We ran r2SCAN+rVV10 on InSb2Se3 (space group P-3m1) and found that its visible light transmittance of a film 10 nm thick is 28 %, its LSPR quality factor −ε′/ε″ (λ = 1550 nm) is 0.00, its R at 1550 nm is 41 % and its polarization contrast in reflectance at 1550 nm is 1 points.